Calculations on CaGe (Cmcm) with PET-OMAD-S (machine-learned potential) yield a lowest optical-branch frequency at the BZ center (negative for an imaginary mode) of 88.77 cm⁻¹, a mean coefficient of linear thermal expansion at T = 300 K of 17.74 ppm/K, a Grüneisen γ(300 K) of 1.532, a Cp at 300 K of 48.78 J/(mol K) and a S at 298.15 K of 70.40 J/(mol K). With DFT (PBEsol), we obtain for ordered Ta0.75Nb0.25P (C2) a mean coefficient of linear thermal expansion at T = 300 K of 5.047 ppm/K, a Grüneisen γ(300 K) of 1.402, a Cp at 300 K of 43.16 J/(mol K) and a S at 298.15 K of 46.82 J/(mol K). Calculations on ordered In0.5Ga0.25Al0.25As (P-42m) with PET-OMAD-S (machine-learned potential) yield a lowest optical-branch frequency at the BZ center (negative for an imaginary mode) of 42.09 cm⁻¹, a mean coefficient of linear thermal expansion at T = 300 K of 3.917 ppm/K, a Grüneisen γ(300 K) of 0.454, a Cp at 300 K of 46.76 J/(mol K) and a S at 298.15 K of 71.64 J/(mol K). Calculations on SmPdSn (Pnma) with r²SCAN, harmonic, at constant volume yield a harmonic heat capacity at 298 K by r2SCAN of 72.9 J/(mol K). Experimentally, SiS2 (Ibam) has a heat capacity of 77.5 J/(mol K) (298 K) and a standard entropy of 80.3 J/(mol K) (298 K). Calculations on SiS2 (P3_221) with DFT (PBEsol) yield a lowest optical-branch frequency at the BZ center (negative for an imaginary mode) of 58.27 cm⁻¹, a basal-plane linear expansion coefficient α⊥ at 300 K of 19.16 ppm/K, a Grüneisen γ(300 K) of 0.726, a Cp at 300 K of 62.61 J/(mol K) and a S at 298.15 K of 77.79 J/(mol K). Calculations on B2 AlRh (at a pressure of 3 GPa) with DFT (PBEsol) yield a mean coefficient of linear thermal expansion at T = 300 K of 7.961 ppm/K, a Grüneisen γ(300 K) of 1.901, a Cp at 300 K of 45.06 J/(mol K) and a S at 298.15 K of 48.94 J/(mol K). With PBEsol, harmonic, we obtain for ZrGeSb (P4/nmm) (element: Sb) a ratio of upper to lower edge frequency of the lowest phonon band gap (PBEsol, 1 if no gap) of 1.04, a phonon zero-point energy (ZPE) with the PBEsol functional of 28.7 meV atom⁻¹, a vibrational entropy at 298 K (PBEsol) of 102.6 J/(mol K), a PBEsol antimony phonon band center of 125 cm⁻¹, a mean force constant of Sb (PBEsol) of 122 N/m and a Sb RMS thermal displacement per Cartesian direction at 0 K from PBEsol of 0.0349 Å. With PBEsol, harmonic, we obtain for CsNa2Sb (Fm-3m) (element: Na) a ratio of upper to lower edge frequency of the lowest phonon band gap (PBEsol, 1 if no gap) of 1.23, a phonon zero-point energy (ZPE) with the PBEsol functional of 16.5 meV atom⁻¹, a vibrational entropy at 298 K (PBEsol) of 197.2 J/(mol K), a PBEsol sodium phonon band center of 116 cm⁻¹, a mean force constant of Na (PBEsol) of 19 N/m and a Na RMS thermal displacement per Cartesian direction at 0 K from PBEsol of 0.0853 Å. Calculations on ordered Ba0.5Sr0.5 (Pm-3m) with r²SCAN, quasi-harmonic to first order, at constant pressure, with the electrons' part, if any yield a Cp(300 K) from r2SCAN of 26.4 J/(mol K). Experiment gives CdTe (F-43m) a linear thermal expansion coefficient of 5 10⁻⁶/K (300 K), a Grüneisen parameter of -0.85 (limit T to 0 K, from thermal data), a heat capacity of 50.4 J/(mol K) (cubic) and a standard entropy of 100 J/(mol K) (single crystal, 298 K). Calculations on zinc-blende CdTe with DFT-LDA yield a mean coefficient of linear thermal expansion at T = 300 K of 4.498 ppm/K, a Grüneisen γ(300 K) of 0.512, a Cp at 300 K of 48.70 J/(mol K) and a S at 298.15 K of 93.00 J/(mol K).